* calcium scandium silicate garnet: DFT (r2SCAN) cell volume 1835 Å³, number of formula units Z 8
* Sn₃CrRb₂O₉ in No. 194: PBE+U conventional cell volume 465.9 Å³, number of formula units Z 2
* Ti2Ni3Si4 in Cmce: DFT (r2SCAN) cell volume 446.8 Å³, number of formula units Z 4, volume per atom 12.41 Å³
* Tl₆AgGd in No. 225: DFT (r2SCAN) cell volume V 858.6 Å³, number of atoms in the cell 32
* SiSn in No. 225: revPBE unit cell volume (8 atoms) 183.5 Å³
* Ge₄SeTe₃ in No. 65: DFT (PBEsol) cell volume V (16 atoms) 394.3 Å³
* SrIrAs in P63/mmc: PET-OMat-S (machine-learned potential) volume of the conventional unit cell 143.4 Å³, number of formula units Z 2
* Cr₃Ti₂TaP₃ in No. 38: PET-OMat-S (machine-learned potential) unit cell volume (18 atoms) 232.5 Å³, volume per atom 12.92 Å³
* SnCs₂F₂I₄ in No. 139: PET-OMat-S (machine-learned potential) volume of the unit cell 786.9 Å³, number of formula units Z 2
* CrMgCsF₆ in No. 74: PBE+U unit cell volume 573.1 Å³, number of atoms in the cell 36
* Ge₇Si in No. 12: DFT (PBEsol) unit-cell volume 716.0 Å³, number of formula units Z 4
* lead(II) telluride (PbTe) in No. 194: DFT (PBEsol) unit-cell volume 135.8 Å³, number of atoms in the cell 4